DFT results

Crystal	Space group	Method	Result
LaBi3Te6	P21/m	r2SCAN+rVV10	electron density-of-states effective mass 1.7 mₑ; electron effective density of states (Nc) at room temperature 5.4e+19 per cm³; ΔE to next CB 0.02 eV; m_h* 0.90 mₑ; hole DOS effective mass 1.1 mₑ; effective density of states in the valence band at room temperature 3e+19 per cm³
Mg2SnSiP4	I-4	r2SCAN	electron density-of-states effective mass 0.96 mₑ; electron effective density of states (Nc) at room temperature 2.4e+19 per cm³; ΔE to next CB 0.16 eV; m_h* 0.76 mₑ; hole DOS effective mass 1.4 mₑ; effective density of states in the valence band at room temperature 4.4e+19 per cm³
Er2H2I3Cl	P3m1	r2SCAN+rVV10	electron density-of-states effective mass 4.1 mₑ; electron effective density of states (Nc) at room temperature 2e+20 per cm³; ΔE to next CB 0.29 eV; m_h* 1.3 mₑ; hole DOS effective mass 3.1 mₑ; effective density of states in the valence band at room temperature 1.3e+20 per cm³
Rb2SF6	Fm-3m	r2SCAN	electron density-of-states effective mass 4.2 mₑ; electron effective density of states (Nc) at room temperature 2.2e+20 per cm³; ΔE to next CB 0.36 eV; m_h* 7.3 mₑ; hole DOS effective mass 20 mₑ; effective density of states in the valence band at room temperature 2.2e+21 per cm³
calcium gallium arsenide (Ca3Ga2As4)	C2/c	r2SCAN	electron density-of-states effective mass 0.70 mₑ; electron effective density of states (Nc) at room temperature 1.5e+19 per cm³; ΔE to next CB 0.13 eV; m_h* 0.29 mₑ; hole DOS effective mass 0.32 mₑ; effective density of states in the valence band at room temperature 4.5e+18 per cm³
LiAgHfSe3	P21/m	r2SCAN	electron density-of-states effective mass 2.5 mₑ; electron effective density of states (Nc) at room temperature 9.9e+19 per cm³; ΔE to next CB 0.19 eV; m_h* 0.68 mₑ; hole DOS effective mass 1.9 mₑ; effective density of states in the valence band at room temperature 6.8e+19 per cm³
C10H10N5O6V	P-1	r2SCAN+rVV10	electron density-of-states effective mass 6.9 mₑ; electron effective density of states (Nc) at room temperature 4.5e+20 per cm³; ΔE to next CB 0.01 eV; m_h* 6.0 mₑ; hole DOS effective mass 6.1 mₑ; effective density of states in the valence band at room temperature 3.8e+20 per cm³
MnPaNpO6	C2/c	r2SCAN+U	electron density-of-states effective mass 7.0 mₑ; electron effective density of states (Nc) at room temperature 4.7e+20 per cm³; energy distance to the next-lowest conduction band with the same spin orientation 0.00 eV; separation between E_c↑ and E_c↓ 0.62 eV; m_h* 19 mₑ; hole DOS effective mass 8.8 mₑ